Computed values

Q: What does r²SCAN with HSE06 band edges give for a native oxygen interstitial (O$_{i}$) in YP$_{5}$O$_{14}$ (C2/c, No. 15) (at the chemical potential limit most favorable to the defect)?
A: The formation energy with Fermi level at valence band top (charge +2) is 1.45 eV, the formation energy with Fermi level at valence band top (charge +1) is 1.61 eV, the formation energy with Fermi level at valence band top (charge 0) is 3.49 eV, the formation energy with Fermi level at valence band top (charge -1) is 6.00 eV and the formation energy with Fermi level at valence band top (charge -2) is 8.87 eV.

Task: estimate the DFT (r2SCAN) result for a Cu$_{2}$InGaO$_{4}$(10$\bar{1}$0) slab (P$\bar{3}$m1, No. 164) (top layer CuO$_{2}$, then InGa, from the bulk band edges).
Answer: surface electron affinity 4.27 eV

When Ge2ON2 (phase not stated) is measured, the refractive index is 1.8 (film, GeO2 layer nitrided by long ammonia anneal).
Q: What does r²SCAN shifted to the HSE06 gap give for Ge$_{2}$ON$_{2}$ (Cmc2$_{1}$, No. 36)?
A: The refractive index at 589 nm (along a) is 1.87, the refractive index at 589 nm (along b) is 1.94 and the refractive index at 589 nm (along c) is 1.97.

Q: What does r²SCAN+rVV10 give for HoMg(100)/ZrTe$_{3}$(001)?
A: The work of separation is 2.57 J/m², the shortest distance across is 2.86 Å and the contact potential is -1.90 eV.

Task: estimate the DFT-PBEsol result for Hg$_{4}$As$_{5}$P$_{3}$ (P1, No. 1).
Answer: bulk modulus 55 GPa

Task: estimate the DFT (r2SCAN) result for SrIn2As2 (P63/mmc).
Answer: shear modulus 33 GPa and Young's modulus 81 GPa

Q: What does hybrid DFT (HSE06) give for Ag3(PO4)2 (P-1)?
A: The sizes of the largest moments within atomic spheres (Ag) is 0.52 μB.

Q: What does DFT (r2SCAN) give for the hydrogen-nitrogen pair (H$_{i}$–N$_{O}$) in periclase (MgO) (remark: N_O–H_i(+4) may not be converged)?
A: The binding energy (positive if they attract) (N_O(+3) + H_i(+1) → N_O–H_i(+4)) is -0.63 eV.

Q: What does r²SCAN+rVV10 with HSE06 band edges give for a barium-on-cesium substitution (Ba$_{Cs}$) in Cs$_{2}$CdSn$_{3}$Se$_{8}$ (P2$_{1}$2$_{1}$2$_{1}$, No. 19) (site at 0.24 0.18 0.16, multiplicity 4, Wyckoff letter a) (remark: further charges may be stable)?
A: The unpaired electrons (charge +1) is 0.00 and the unpaired electrons (charge 0) is 1.

Task: estimate the DFT (r2SCAN) result for SrAgIn$_{2}$ (R3m, No. 160).
Answer: interband ε2 (3 eV) 13 and interband ε2 (5 eV) 3.0

Task: estimate the r²SCAN with HSE06 band edges result for a vanadium-on-copper substitution in CuBeGaSe$_{3}$ (Cm, No. 8) (at the chemical potential limit most favorable to the defect) (remark: further charges may be stable).
Answer: formation energy with Fermi level at valence band top (charge +2) 0.78 eV, formation energy with Fermi level at valence band top (charge +1) 0.84 eV, formation energy with Fermi level at valence band top (charge 0) 2.19 eV, formation energy with Fermi level at valence band top (charge -1) 4.01 eV and formation energy with Fermi level at valence band top (charge -2) 5.76 eV

Task: estimate the r²SCAN+rVV10 result for Ba2Cu2As3 (Cmcm).
Answer: theoretical band gap 0.00 eV